DFT results

Sc3Ir7Si4 in C2/m, #12 | DFT (r2SCAN) | Fermi-level density of states g(E_F) in the presence of SOC 0.31 per eV per atom | cohesive energy including spin-orbit coupling 6.41 eV/atom
WRu6Al5 in Cmmm, #65 | DFT (r2SCAN) | Fermi-level density of states g(E_F) in the presence of SOC 0.53 per eV per atom | cohesive energy including spin-orbit coupling 5.87 eV/atom
Cu8Sn in I4/mmm, #139 | DFT (r2SCAN) | Fermi-level density of states g(E_F) in the presence of SOC 0.29 per eV per atom
MgIn5Sn in P4/mmm, #123 | DFT (r2SCAN) | Fermi-level density of states g(E_F) in the presence of SOC 0.41 per eV per atom
BaRh2Sb2 in P4/nmm, #129 | DFT (r2SCAN) | Fermi-level density of states g(E_F) in the presence of SOC 0.67 per eV per atom
Hf6RuIr5 in P2/m | DFT (r2SCAN) | Fermi-level density of states g(E_F) in the presence of SOC 0.50 per eV per atom | cohesive energy including spin-orbit coupling 7.13 eV/atom
Cs2Pa2USe6 in C2/m | r2SCAN+rVV10 | Fermi-level density of states g(E_F) in the presence of SOC 0.36 per eV per atom
Tl3Ca2CeS6 in C2/m, #12 | r2SCAN+rVV10 | Fermi-level density of states g(E_F) in the presence of SOC 0.56 per eV per atom